Computed values

Formula; Symmetry; Method; Remark; Total spin moment per formula unit [μB]
Eu2SeCl2; P-3m1, trigonal; r2SCAN+rVV10; -; 14.0
Ca2SiTeO6; Cmc21; r²SCAN; -; 0.00
ScV2B2C; Cmmm; r²SCAN; -; 0.00
NiAl12; I4/mmm; r²SCAN; -; 0.00
TaNbCo4; P-6m2; HSE; another spin order may be lower; 9.15
MnTiP2 (manganese titanium phosphide); P-3m1, trigonal; revTPSS; another spin order may be lower; 2.74
beryllium fluoride (BeF2); P6/m, hexagonal; r2SCAN+rVV10; -; 0.00
iron(III) tellurite (Fe2(TeO3)3); P63/m, hexagonal; r²SCAN; -; 0.00
Ca2BeAsP; Cmc21; HSE; -; 0.00
Y2FeCo3; P63/mmc; GGA-PBE; -; 4.9
calcite-type gallium borate; -; GGA-PBEsol; -; 0.00
Ag12BiAl11Se12S12; P1, triclinic; r2SCANh; -; 0.00
FeRhF6; R-3; BLYP; -; 5.00
intermetallic Zr2MnCo6Sn3; Immm, orthorhombic; r²SCAN; another spin order may be lower; 9.00
CaYO2(O2); Cm, monoclinic; r²SCAN; -; 0.00
Mg4ZnS5 (magnesium zinc sulfide); R3m, rhombohedral; r2SCAN+rVV10; -; 0.00